Simulation summary

1. Al4RuCo5WTi (Pmmm): PBEsol volume of the conventional unit cell 147.6 Å³, number of atoms in the cell 12, volume per atom 12.30 Å³
2. Zr8PtGe7O32 (C2): r2SCAN conventional cell volume 1015 Å³, number of formula units Z 2
3. Al4Ga2AuLa (P4/mmm): r2SCAN unit cell volume 155.1 Å³, number of formula units Z 1
4. Li2Sr2Ta3O10 (I4/mmm): r2SCAN conventional cell volume (34 atoms) 414.8 Å³, volume per atom 12.20 Å³
5. ZnCdO2 (R3m): PBEsol volume of the unit cell (hexagonal axes) 167.0 Å³, number of formula units Z 3
6. lead(IV) fluoride (PbF4) (I4/mmm): LDA unit cell volume (10 atoms) 134.6 Å³
7. SiGe (Pmma): r2SCAN conventional cell volume 85.33 Å³, number of formula units Z 2
8. PtSeTe (P-3m1): PBE unit cell volume 140.5 Å³, number of atoms in the cell 6, volume per atom 23.41 Å³
9. TaSn6RhGa16O40 (P1): r2SCANh conventional cell volume (64 atoms) 757.8 Å³
10. Mo2NbZrGe2 (P4mm): LDA cell volume V 97.24 Å³, number of formula units Z 1
11. TiZnCu2S2Se2 (C2): r2SCAN unit cell volume (16 atoms) 325.1 Å³, volume per atom 20.32 Å³
12. Al2Ga2InP5 (Imm2): LDA unit cell volume 416.4 Å³, number of formula units Z 2